DFT results

We ran DFT-r2SCAN on monoclinic Sr2O(SO4) (space group No. 12) and found that its cell volume V (Z = 4) is 492.8 Å³ and its volume per atom is 15.40 Å³.
We ran r²SCAN+D4 on C6O2F4 (space group P21/c) and found that its cell volume V is 284.4 Å³, its number of atoms in the cell is 24 and its volume per atom is 11.85 Å³.
When LiDyS2 (space group R-3m) is calculated with MACE-MPA-0 (machine-learned potential), the cell volume V (hexagonal axes) is 245.4 Å³ and the number of formula units Z is 3.
We ran DFT-r2SCAN on ε-iron monosilicide and found that its cell volume V (Z = 4) is 87.84 Å³.
When rutile titanium dioxide (space group No. 136) is calculated with PET-MAD-S 1.6 (machine-learned potential), the cell volume V (6 atoms) is 62.39 Å³ and the volume per atom is 10.40 Å³.
We ran DFT-r2SCAN on orthorhombic TaW2 intermetallic (space group No. 69) and found that its cell volume V (12 atoms) is 197.6 Å³.
We ran DFT (LDA) on tetragonal Ba2InSbO6 (space group No. 123) and found that its cell volume V (Z = 1) is 138.8 Å³.
When tetragonal BeCdSn2Bi4 intermetallic (space group No. 82) is calculated with DFT-HSE06, the cell volume V (16 atoms) is 546.4 Å³ and the volume per atom is 34.15 Å³.
When CoFeTe2 (space group P-3m1) is calculated with r²SCAN+rVV10, the cell volume V is 79.16 Å³, the number of formula units Z is 1 and the volume per atom is 19.79 Å³.
When orthorhombic Re2PtGa intermetallic (space group No. 47) is calculated with DFT-PBEsol, the cell volume V (Z = 1) is 58.41 Å³.
When tetragonal Ca2LaGeN (space group No. 123) is calculated with DFT-r2SCAN, the cell volume V is 115.6 Å³, the number of atoms in the cell is 5 and the volume per atom is 23.12 Å³.
We ran WC on tetragonal TaPO5 (space group No. 129) and found that its cell volume V (Z = 2) is 165.3 Å³.